Calculated properties

formula & system & functional & remark & transition level above valence band (+4/+3) [eV] & transition level below conduction band (+4/+3) [eV] \\
\hline
corundum (aluminium oxide) & C–vacancy complex (C_Al–Vac_O) & hybrid DFT (HSE06) & a lower state of C_Al–v_O(+4) may be missing; C_Al–v_O(+4) may not be converged; C_Al–v_O(+3) may not be converged; C_Al–v_O can rearrange into a lower defect & 0.28 & 7.82 \\